Computed values

## Al4 Pd3 Pt1 (space group No. 146)
r²SCAN results
reflectance at a wavelength of 450 nm: 47 %
reflectance at a wavelength of 550 nm: 45 %
reflectance at a wavelength of 633 nm: 56 %
reflectance at a wavelength of 650 nm: 58 %